First-principles data

GGA-PBEsol gives orthorhombic Bi1 Co1 S1 (space group No. 31) (+2.25% (010) biaxial strain, out-of-plane dimension fixed) a DOS near EF (about ±0.2 eV) of 0.483 states/eV per atom, an energy relative to the unstrained structure of 14.26 meV atom⁻¹ and a half-trace of the in-plane stress tensor (compression negative) of 5.445 GPa.
r²SCAN+SOC predicts that tetragonal Ni1 Ru1 (space group No. 123) (with the lattice vectors of NiPt) has a DOS near EF (about ±0.2 eV) of 1.317 states/eV per atom and a maximum local spin moment of 0.035 μB.
rev-vdW-DF2 gives tetragonal Si3 Y4 Zn1 (space group No. 123) (with the lattice vectors of Y4ZnGa3) a DOS near EF (about ±0.2 eV) of 0.796 states/eV per atom.
GGA-PBEsol gives the (010) surface of NaNiO2 (space group Pmmn) (11.3 Å film) a DOS near EF (about ±0.2 eV) of 0.270 states/eV per atom.
r²SCAN+D3(BJ) gives monoclinic Ir1 Se4 Sn1 (space group No. 12) (under biaxial strain of +1.6% in the (100) plane) a DOS near EF (about ±0.2 eV) of 0.629 states/eV per atom, an energy relative to the unstrained structure of 5.664 meV atom⁻¹ and a half-trace of the in-plane stress tensor (compression negative) of 2.442 GPa.
HISS gives orthorhombic Al1 Zn2 (space group No. 65) a DOS near EF (about ±0.2 eV) of 0.240 states/eV per atom.
EV93 gives hexagonal Ir3 Mo1 (space group No. 194) (under biaxial strain of -1.5% in the (0001) plane) (remark: doubtful: the average over energy may be far from the value at the Fermi level itself, and can even change the other way) a DOS near EF (about ±0.2 eV) of 0.593 states/eV per atom.
r²SCAN gives the (010) surface of RhPt2Ge4 (space group C2/m) (5.0 Å film) a DOS near EF (about ±0.2 eV) of 0.436 states/eV per atom.
DFT-LDA gives trigonal Pt1 Re1 S3 Se1 (space group No. 156) a DOS near EF (about ±0.2 eV) of 0.749 states/eV per atom, a spin polarization P close to the Fermi level of 21.79 % and a maximum local spin moment of 0.502 μB.
GGA-PBEsol predicts that shandite-type Ni3In2Se2 (-2.25% (11-20) biaxial strain, out-of-plane dimension fixed) has a DOS near EF (about ±0.2 eV) of 0.505 states/eV per atom, an energy relative to the unstrained structure of 11.60 meV atom⁻¹ and a half-trace of the in-plane stress tensor (compression negative) of -5.351 GPa.
GGA-PBEsol predicts that orthorhombic Co3 Mn1 Ni3 Pt1 (space group No. 38) has a DOS near EF (about ±0.2 eV) of 1.217 states/eV per atom, a spin polarization P close to the Fermi level of -32.88 % and a maximum local spin moment of 3.022 μB.
HLE17 gives AgCu7 (space group Fm-3m) a DOS near EF (about ±0.2 eV) of 0.249 states/eV per atom.